Computed values

compound	symmetry	theory	unit-cell volume (48 atoms) [Å³]	volume per atom [Å³]
BiGaO2	P2_1/c	r²SCAN+rVV10	718.6	14.97